| Crystal | Symmetry | Theory | Remark | Result |
|---|---|---|---|---|
| rhombohedral lanthanum oxyfluoride | - | r2SCAN+rVV10 | - | total spin moment 0.00 μB/formula unit |
| TaTi3O3N | P-62m | r2SCAN meta-GGA | - | net magnetic moment 0.00 μB per formula unit |
| Co3V | P63/mmc | r2SCAN+D4 | - | net moment per formula unit 1.9 μB |
| Nb3BaTe3 | P21/m | r2SCAN+rVV10 | the magnetic order is undecided | magnetic moment per formula unit 0.00 μB |
| Cu3Y7Te12 | P1 | r2SCAN+rVV10 | - | net magnetic moment 0.00 μB per formula unit |
| α-MnB2O4 | - | r2SCAN+U | - | magnetic moment 0.00 μB/formula unit |
| NiCoB | Fmmm | revTPSS | other calculations of this phase find no net moment | magnetic moment 0.71 μB per formula unit |
| rock-salt magnesium selenide | - | B3LYP | - | magnetic moment per formula unit 0.00 μB |
| AlGaPt2 | P21 | r2SCAN+rVV10 | - | total magnetization 0.00 μB per formula unit |
| SnCoIrSc | F-43m | v2-sregTM | other calculations of this phase find no net moment | magnetic moment 1.05 μB per formula unit |
| MnFe2Pt4Ni5 | P4mm | DFT (PBEsol) | another spin order may be lower | total magnetic moment 13.98 μB per formula unit |
| lithium gallium nitride | Ia-3 | HSE06 hybrid DFT | - | net magnetic moment per f.u. 0.00 Bohr magnetons |
| CrB3 | R-3m | r2SCAN meta-GGA | - | net magnetic moment per f.u. 0.00 Bohr magnetons |
| PtHf44B90 | Cmmm | DFT (PBEsol) | - | magnetic moment 0.00 μB per formula unit |
| lithium hexafluoromanganate(IV) | P-3m1 | r2SCAN meta-GGA | the magnetic order is undecided | magnetic moment 3.00 μB/formula unit |
| Nb2FeBa3O9 | P-3m1 | DFT-LDA | other calculations of this phase find no net moment | net magnetic moment 4.00 μB per formula unit |
| CoFe3Ir4Sr8 | R3m | rVV10 | another spin order may be lower | magnetic moment 10.23 μB per formula unit |
| Ti2Ag2CoCuAl2 | P-4m2 | r2SCAN meta-GGA | another spin order may be lower | magnetic moment per formula unit 1.13 μB |
| SnPu3Rb3Se8 | R-3m | r2SCAN+rVV10 | - | magnetic moment 14.59 μB/formula unit |
| Sc6GeS5 | P6322 | DFT (PBEsol) | - | net magnetic moment 0.00 μB/formula unit |
| Fe3Pd3Co2 | Pmmm | TPSS | another spin order may be lower | magnetic moment per formula unit 12.85 μB |
| TmPt3 | Pm-3m | rVV10 | 4f moments left out | magnetic moment per formula unit 0.00 μB |
| AgHf2Se4 | P2/m | r2SCAN+rVV10 | - | magnetic moment 0.00 μB per formula unit |
| InMg4Ca4Na | P4/m | r2SCAN meta-GGA | - | net magnetic moment 0.00 μB per formula unit |
| Cu2PbGeS4 | P3121 | HSE06 hybrid DFT | - | magnetic moment per formula unit 0.00 μB |
| AlGe3O8 | Cmmm | r2SCAN+rVV10 | - | magnetic moment per formula unit 0.00 μB |
| NbTi3C | C2/m | r2SCAN meta-GGA | - | net moment 0.00 μB/formula unit |
| CoZnSr2O4 | P21/c | r2SCAN+U | - | net moment 0.00 μB/formula unit |
| Nb2S | Fmm2 | r2SCAN+D4 | - | magnetic moment 0.00 μB per formula unit |
| ZnNi16La2 | R3m | r2SCAN meta-GGA | - | magnetic moment 7.12 μB/formula unit |
| CoFeMn | I4mm | r2SCAN meta-GGA | - | magnetic moment per formula unit 7.58 μB |
| Al2Cu3Sc | P63/mmc | r2SCAN meta-GGA | - | net magnetic moment 0.00 μB/formula unit |